DFT results

r2SCAN gives ZrVFe (No. 74) a logarithmic volume derivative of the magnetic moment of 2.57 and a bulk modulus under hydrostatic loading of 121 GPa.
r2SCAN predicts that La4CoSn (F-43m) has a crystallographic density Dx of 6.86 g cm⁻³, a decomposition energy (negative if stable) of 133 meV/atom, a cohesive energy of the solid of 4.23 eV/atom and an electronic DOS g(EF) of 1.10 per eV per atom.
PBE+D3 predicts that Pb4V2O4(Se2O5)(SeO3)4 (No. 43) (remark: D3 may have made this false) has a formation energy from the elements of -1.28 eV/atom.
HSE06 gives CsScVI6 (No. 149) a largest magnitude of the magnetisation integrated over one V-centred atomic sphere of 2.69 Bohr magnetons.
r²SCAN with HSE06 band edges gives N vacancy in Al6C3N2 (R-3m) (in the growth that favours it most) (remark: further charges may be stable) a charge-state +1 formation energy (EF at the VB maximum) of 0.90 eV.
r2SCAN gives Si2BAs (I-42d) a me* in the ab plane of 0.21 m_e and an electron effective mass along c of 4.0 m_e.
r²SCAN+rVV10 gives K3TlPu2Se6 (No. 12) an electron effective mass mn* (density of states) of 8.8 m_e, a CB effective density of states at room temperature of 6.6e+20 cm^-3, an E(next same-spin CB) − E(lowest CB) of 0.00 eV, an energy separation to the opposite-spin conduction band minimum of 1.51 eV, a hole effective mass mp* of 2.7 m_e and a mdh* of 3.2 m_e.
r2SCAN gives ScCo2RuB (No. 123) a μ0M of 0.36 T and a spin polarization of the density of states at the Fermi level of -70 %.
r²SCAN+rVV10 gives a-Ge28As29Te23Se20 (at.%) (remark: a learned potential made the glass) a dens. of 4.913 g cm⁻³, an elastic modulus of 23.747 GPa, a mean number of nearest neighbours of 2.850, a mean bond distance of 2.521 angstrom and a formation energy of 0.003 eV/atom.
PET-MAD-S 1.6+D3(BJ) (machine-learned potential) gives PNBrCl (No. 8) (superlattice, 2/2 stacking) a volume of 25.1 Å3/atom.
HSE06 gives CaMg2NpO6 (No. 146) a theoretical minimum direct band gap of 4.18 eV.
r2SCAN gives B11 TiCu an interband imaginary permittivity ε″ at 0.5 eV of 7.9, an interband imaginary permittivity ε″ at 0.75 eV of 14, an interband imaginary permittivity ε″ at 1 eV of 23, an interband imaginary permittivity ε″ at 1.25 eV of 31, an interband imaginary permittivity ε″ at 1.5 eV of 31 and an interband imaginary permittivity ε″ at 2 eV of 32.
LDA gives the (0001) face of NbC8 (No. 191) a surface formation energy of 1.17 J m⁻².
r²SCAN+rVV10 predicts that AgIn2SbTe2 (No. 119) has a formation energy from the elements of -0.28 eV/atom.
r2SCAN gives Ca2Au4ZnSn3 (No. 115) a volume of 23.0 Å3/atom.
r²SCAN+SOC gives holes in Ca3(AsO4)2 (No. 166) a highest power factor normalised by the relaxation time at room temperature of 20 ×10¹⁰ W/(m K² s), a highest power factor normalised by the relaxation time at 600 K of 35 ×10¹⁰ W/(m K² s) and a highest power factor normalised by the relaxation time at 900 K of 40 ×10¹⁰ W/(m K² s).
mBJ predicts that ordered Sn0.5Ge0.5S0.5Te0.25Se0.25 (No. 6) has a theoretical band gap of 1.05 eV.
r2SCAN gives ZrSnO4 (C2/c) a volume of 11.5 Å3/atom.
HSE06 predicts that FrFe(SO4)2 (No. 147) has a theoretical band gap of 3.71 eV.
r2SCAN gives AgMnCrS4 (No. 74) a Vzz at the Ag nucleus of -0.82 ×10²¹ V/m², an asymmetry parameter of the electric field gradient at Ag of 0.05, a Vzz at the Mn nucleus of -1.72 ×10²¹ V/m², an asymmetry parameter of the electric field gradient at Mn of 0.51, an absolute value of eQV_zz/h at the manganese nucleus of 13.7 MHz and a maximum manganese nuclear quadrupole resonance (NQR) frequency of 3.93 MHz.
HSE06 predicts that BaZn2O3 (No. 71) has a theoretical band gap of 3.14 eV.
r2SCAN gives Ag5SbS4 (Cmc21) a normalized first moment of the occupied S 3p projected density of states about the VBM of -3.27 eV.
G0W0+BSE predicts that B-Ta2O5 (C2/c) has a binding energy of the lowest zero-momentum exciton of 0.491 eV, a lowest bright exciton energy of 4.375 eV and a refractive index at 589 nm including excitonic effects of 2.407. Experiment gives Ta2O5 (phase not stated) a refractive index of 2.24 (single crystal, at 514.5 nm).
r2SCAN predicts that MoPt6Al (P4/mmm) has a mean Mo spin moment together with the spin it induces in its surroundings of 1.21 Bohr magnetons.